1. Ir4SiGe (P21/c), 2/2 SL: PET-OMat-S (machine-learned potential) mean atomic volume 14.2 Å³/atom